DFT results

[r²SCAN+rVV10] CdBeTe2 in Pmc21: average volume of cadmium atoms by Bader partitioning = 23.5 Å3, average volume of beryllium atoms by Bader partitioning = 3.2 Å3, average volume of tellurium atoms by Bader partitioning = 42.6 Å3
[DFT-r2SCAN] LaGa2Al in Cmcm, no. 63: average volume of lanthanum atoms by Bader partitioning = 23.6 Å3, average volume of gallium atoms by Bader partitioning = 23.1 Å3, average volume of aluminum atoms by Bader partitioning = 17.7 Å3
[DFT-r2SCAN] Sc4C2Sb in Cmcm, no. 63: average volume of scandium atoms by Bader partitioning = 11.5 Å3, average volume of carbon atoms by Bader partitioning = 19.3 Å3, average volume of antimony atoms by Bader partitioning = 35.4 Å3
[r²SCAN+rVV10] C10H6Br2Cl2CuF2N2 in P21/c, no. 14: average volume of fluorine atoms by Bader partitioning = 15.9 Å3
[r²SCAN+rVV10] BaLaSb2Te6 in P21/c, no. 14: average volume of barium atoms by Bader partitioning = 28.6 Å3, average volume of lanthanum atoms by Bader partitioning = 22.8 Å3, average volume of antimony atoms by Bader partitioning = 26.5 Å3, average volume of tellurium atoms by Bader partitioning = 39.0 Å3
[DFT-r2SCAN] Ca5Ga2Ge5 in C2/m, no. 12: average volume of calcium atoms by Bader partitioning = 14.7 Å3, average volume of gallium atoms by Bader partitioning = 22.8 Å3, average volume of germanium atoms by Bader partitioning = 33.1 Å3
[DFT-r2SCAN] VFeIrPt in Pmmm, no. 47: average volume of vanadium atoms by Bader partitioning = 9.2 Å3, average volume of iron atoms by Bader partitioning = 10.2 Å3, average volume of iridium atoms by Bader partitioning = 17.8 Å3, average volume of platinum atoms by Bader partitioning = 17.8 Å3
[DFT-r2SCAN] Sr8MgPt2 in C2/m, no. 12: average volume of strontium atoms by Bader partitioning = 29.9 Å3, average volume of magnesium atoms by Bader partitioning = 75.6 Å3, average volume of platinum atoms by Bader partitioning = 57.5 Å3